DFT-r2SCAN gives intermetallic Ru3Rh (space group P6_3/mmc) a plasma energy of 7.50 eV, a √⟨v_F²⟩ of 5.90 ×10⁵ m/s, a product of electrical resistivity ρ and carrier mean free path λ of 5.44 ×10⁻¹⁶ Ω m², a lowest plasma frequency ωp of 7.22 eV, a maximum Drude plasma frequency of 8.04 eV and a ρ × λ (best axis) of 4.54 ×10⁻¹⁶ Ω m².
r2SCAN+rVV10, against HSE06's band edges gives an interstitial hydrogen atom in cuprous iodide (CuI) (space group P-3m1) a depth of the defect's deepest level from the nearer band edge of 1.47 eV, a donor transition level below the conduction band minimum of 2.42 eV, an acceptor CTL w.r.t. VBM of 1.48 eV and a defect formation energy of interstitial hydrogen in the +1 charge state for EF at the top of the valence band of 1.16 eV.
DFT-HSE06 predicts that I-42d ZnGeAs2(110) on P-4m2 AlGaAs2(100) [zincblende (110)] (remark: not checked against measurements) has a valence band offset (ZnGeAs2 relative to AlGaAs2) of 0.35 eV and a conduction band offset (ZnGeAs2 relative to AlGaAs2) of -0.37 eV.
DFT-HSE06 gives HgIn2Se4 (space group P-42m) (remark: without LO-TO splitting) a highest Γ-point phonon frequency of 210 cm^-1.
DFT-r2SCAN predicts that CoSbS (space group Pbca) has an electron effective mass of 1.90 mₑ.
DFT-r2SCAN predicts that K2BaHgF6 (potassium barium mercury fluoride) (space group P2_1/c) has an average volume per atom of 19.2 Å³ per atom.
r2SCAN+rVV10 predicts that the CuBr (110)/CuAlSe2 (110) interface (remark: this method missed its lab check) has a valence band offset (CuBr relative to CuAlSe2) of 0.26 eV and a conduction band offset (CuBr relative to CuAlSe2) of -0.40 eV.
DFT-HSE06 gives SnSi3 (space group Pmn21) an average volume per atom of 23.3 Å³ per atom.
DFT-r2SCAN predicts that intermetallic Y2IrAg (space group P4/mmm) has a 4d-projected electron count per Y site in the occupied bands of 2.1, an occupied Y 4d band center relative to the Fermi level of -2.50 eV, a 5d-projected electron count per Ir site in the occupied bands of 8.1, an occupied Ir 5d band center relative to the Fermi level of -2.62 eV, a 4d-projected electron count per Ag site in the occupied bands of 9.7 and an occupied Ag 4d band center relative to the Fermi level of -5.27 eV.
r2SCAN+U gives CrRuO4 (space group C2/m) a K0 of 240 GPa.
r2SCAN+rVV10 predicts that Sn2MgS2Se (space group Immm) has a computed smallest direct gap of 0.930 eV.
DFT-r2SCAN gives the In0.5Al0.5P/In0.5Ga0.5P(001) heterostructure with an interfacial P atom replaced by Te (1.55×10¹⁴ cm⁻²) an energy at the P site in bulk In0.5Ga0.5P relative to the main interface site of -0.04 eV, a dopant energy when replacing phosphorus in the seventh atomic layer on the In0.5Ga0.5P side, referenced to the principal interface site of -0.03 eV, an energy on the P site in the third In0.5Ga0.5P atomic layer relative to the main interface site of 0.00 eV, a ΔE vs. main interface site (P site, In0.5Ga0.5P atomic layer 1) of 0.05 eV, a ΔE (substituting for P in In0.5Al0.5P atomic layer 2, relative to the main interface site) of 0.11 eV and an energy at the P site in bulk In0.5Al0.5P relative to the main interface site of 0.10 eV.
r2SCAN with HSE06 band edges predicts that F on Se's site in Zr2N2Se (space group P63/mmc) has a (+1/0) thermodynamic transition level above the valence band edge of 1.14 eV and a donor ionization energy (+1/0) of 0.01 eV.
DFT-r2SCAN predicts that intermetallic NiCu2 (space group P-3m1) (remark: the magnetic order is undecided) has a largest atomic magnetic moment of 0.41 μB, a μ0M of 0.00 T, an absolute spin polarisation at the Fermi level of 0.00 % and a FM stabilisation energy against the most favourable competing order of -1 meV per magnetic atom.
DFT-r2SCAN gives apatite-type V3Sr5O12Br a bulk modulus (K) of 49.2 GPa.
DFT-r2SCAN predicts that intermetallic MoRh2Cu (space group I4/mmm) has a L* of 82, a redness (a*) of 1, a b* value of -4 and a CIE 1976 a,b chroma of 4.
r2SCAN+rVV10 predicts that P-3m1 BaMg2P2(0001) on P4/nmm WO3(001) has a separation work of 1.04 J m-2 and a minimum interfacial distance of 1.69 angstrom.
DFT-HSE06 predicts that LaGeS3 (space group Pna2_1) has a computed Eg of 0.00 eV.
r2SCAN+rVV10 predicts that Cs2CeHgCl6 (space group Pmmn) has a shortest Ce–Cl bond length of 2.61 angstrom, a shortest Hg–Cl bond length of 3.26 angstrom and a shortest Cs–Cl bond length of 3.50 angstrom.
r2SCAN with HSE06 band edges predicts that C on Si's site in Ru2HfSi (space group Fm-3m) (remark: further charges may be stable) has a (0/-2) thermodynamic transition level above the valence band edge of 0.38 eV and a (0/-2) thermodynamic transition level below the conduction band edge of 0.46 eV.
r2SCAN+rVV10 with HSE06 band edges predicts that Sb on Ge's site in K2GeAs2 (space group Ibam) (in the growth that favours it most) has an E_form at the VBM (q = +1) of 0.36 eV, an E_form at the VBM (q = 0) of 1.05 eV and an E_form at the VBM (q = -1) of 2.26 eV.
DFT-HSE06 predicts that Ba6Ga2O (space group P21/c) has a mass density of 4.58 g/cm³ and a decomposition energy (negative if stable) of 44 meV atom⁻¹.
r2SCAN+U gives Li2Cr2PaO7 (lithium chromium protactinium oxide) (space group Cm) a hole effective mass along the b axis of 0.68 mₑ and a hole effective mass along the a axis of 4.7 mₑ.
DFT-r2SCAN gives intermetallic Ti5Zn4Ga (space group P4/mmm) an ε′(633 nm) of 0.34 and an imaginary permittivity ε″ at 633 nm of 18.
HSE06@PBE gives Rb2NaAlF6 (rubidium sodium aluminum fluoride) (space group Fm-3m) (keeping the K2NaAlF6 lattice) a computed Eg of 10.02 eV.
DFT-r2SCAN gives intermetallic CoNi3Pd (space group P2_1/m) a magnitude of the Pd quadrupole coupling constant of 35.1 MHz and a highest Pd NQR frequency of 9.36 MHz.
DFT-r2SCAN predicts that Li29MgZnO(CN2)15(NH2) (space group Cm) has an E_f of -0.76 eV atom⁻¹.
DFT-r2SCAN gives the 119Sn Mössbauer spectrum of HfFe4Sn (space group F-43m) an isomeric shift of Sn referred to CaSnO3 or SnO2 of 1.32 mm/s and a QS(Sn) of 0.00 mm/s.
r2SCAN+rVV10 predicts that a Pd (111)/WO3 (−101) (monoclinic tungsten trioxide structure) stack (remark: this method failed a lab check: a work of adhesion's change between two substrates) has an ideal work of separation (W_sep) of 0.550 J m-2, an adhesion energy Wad (capped at twice the metal's surface energy) of 0.555 J m-2 and a wetting angle of 135 °.
DFT-r2SCAN gives Fe2Pt3Cu (space group P4/mmm) an interband part of Im ε(ω) at a photon energy of 0.5 eV of 27, an interband part of Im ε(ω) at a photon energy of 0.75 eV of 22, an interband part of Im ε(ω) at a photon energy of 1 eV of 23, an interband part of Im ε(ω) at a photon energy of 1.25 eV of 26, an interband part of Im ε(ω) at a photon energy of 1.5 eV of 29 and an interband part of Im ε(ω) at a photon energy of 2 eV of 27.
DFT-HSE06 predicts that Ge vacancy in Ba2Ge2Te5 (space group Pna21) (site 4a at 0.06 0.52 0.36) (remark: further charges may be stable) has a (+2/0) thermodynamic transition level above the valence band edge of 0.50 eV, a (+2/0) thermodynamic transition level below the conduction band edge of 0.84 eV, a (0/-2) thermodynamic transition level above the valence band edge of 1.09 eV and a (0/-2) thermodynamic transition level below the conduction band edge of 0.25 eV.
Boltzmann equation in r2SCAN+U gives Gd3Ti4SbO14 (space group P21) (temperature: 300) (remark: without scattering by spins) an average κ_lat (r2SCAN+U, 300 K) of 2.59 W m-1 K-1, a minimum over directions of the lattice thermal conductivity κl at 300 K from Boltzmann transport using r2SCAN with a Hubbard U correction of 2.08 W m-1 K-1 and a κL,max/κL,min at 300 K from the r²SCAN+U phonon BTE of 1.61.